{"compound": "γ-Ba4Ta2O9", "space_group": "P63/m", "method": "hybrid DFT (HSE06)", "lattice thermal conductivity along a at 300 K by the Boltzmann equation in HSE06 [W/(m K)]": 1.06, "lattice thermal conductivity along b at 300 K by the Boltzmann equation in HSE06 [W/(m K)]": 1.06, "lattice thermal conductivity along c at 300 K by the Boltzmann equation in HSE06 [W/(m K)]": 0.76, "free path beyond which half of the heat is carried at 300 K by the Boltzmann equation in HSE06 [nm]": 7.1, "mean lattice thermal conductivity with one isotope of each element at 300 K by the Boltzmann equation in HSE06 [W/(m K)]": 0.96, "share of the heat-carrying phonons' scattering that is by four-phonon collisions at 300 K by the Boltzmann equation in HSE06 [%]": 16.5}